{"compound": "LiNbO2", "space_group": "R3m", "system": "V_O defect, 3a site, fractional coordinates 0, 0, 0.59, growth limit where the defect forms most readily", "method": "r2SCAN with HSE06 band edges", "formation energy E_f of the defect with charge 0 for a Fermi level at the top of the valence band [eV]": 1.07, "formation energy E_f of the defect with charge -1 for a Fermi level at the top of the valence band [eV]": 2.72, "formation energy E_f of the defect with charge -2 for a Fermi level at the top of the valence band [eV]": 4.84}
{"compound": "ZnAl2GeN4", "space_group": "I-42m", "system": "Ge on Al's site, in equilibrium with the phases into which the crystal would decompose", "method": "r2SCAN with HSE06 band edges", "formation energy E_f of the defect with charge +1 for a Fermi level at the top of the valence band [eV]": -2.00, "formation energy E_f of the defect with charge 0 for a Fermi level at the top of the valence band [eV]": 2.18}
{"compound": "MgHgSe2", "space_group": "P-4m2", "system": "V_Se defect, in the growth limit that most favours this defect", "method": "r2SCAN+rVV10 with HSE06 band edges", "formation energy E_f of the defect with charge +2 for a Fermi level at the top of the valence band [eV]": 0.15, "formation energy E_f of the defect with charge 0 for a Fermi level at the top of the valence band [eV]": 1.81, "formation energy E_f of the defect with charge -1 for a Fermi level at the top of the valence band [eV]": 3.56, "formation energy E_f of the defect with charge -2 for a Fermi level at the top of the valence band [eV]": 5.03}
{"compound": "rhombohedral Bi2Se3", "space_group": "R-3m", "system": "Tm on Bi's site, in the growth that favours it most", "method": "r2SCAN+rVV10 with HSE06 band edges", "formation energy E_f of the defect with charge +2 for a Fermi level at the top of the valence band [eV]": 0.90, "formation energy E_f of the defect with charge 0 for a Fermi level at the top of the valence band [eV]": 0.10}
{"compound": "Ta2Sb2S7", "space_group": "Imm2", "system": "As_S defect, Wyckoff position 4d (0, 0.31, 0.18), growth conditions most favorable for the defect", "method": "r2SCAN+rVV10 with HSE06 band edges", "formation energy E_f of the defect with charge 0 for a Fermi level at the top of the valence band [eV]": 0.53, "formation energy E_f of the defect with charge -1 for a Fermi level at the top of the valence band [eV]": 0.61}
{"compound": "Ba2AlNbO6", "space_group": "Fm-3m", "system": "interstitial O, in the growth that favours it most", "method": "r2SCAN with HSE06 band edges", "formation energy E_f of the defect with charge +2 for a Fermi level at the top of the valence band [eV]": 2.17, "formation energy E_f of the defect with charge +1 for a Fermi level at the top of the valence band [eV]": 2.44, "formation energy E_f of the defect with charge 0 for a Fermi level at the top of the valence band [eV]": 3.38, "formation energy E_f of the defect with charge -1 for a Fermi level at the top of the valence band [eV]": 6.91, "formation energy E_f of the defect with charge -2 for a Fermi level at the top of the valence band [eV]": 10.46}
{"compound": "Ag4HgGe2S7", "space_group": "Cc", "system": "V_Ge defect, 4a site, fractional coordinates 0.35, 0.33, 0.78, growth limit where the defect forms most readily", "method": "r2SCAN with HSE06 band edges", "remark": "further charges may be stable", "formation energy E_f of the defect with charge -4 for a Fermi level at the top of the valence band [eV]": 7.07}
{"compound": "Ba4MgSi2N6", "space_group": "Fddd", "system": "O on N's site, site 32h at 0.09 0.37 0.44, in the growth that favours it most", "method": "r2SCAN with HSE06 band edges", "remark": "further charges may be stable", "formation energy E_f of the defect with charge +1 for a Fermi level at the top of the valence band [eV]": -1.20, "formation energy E_f of the defect with charge 0 for a Fermi level at the top of the valence band [eV]": 1.33}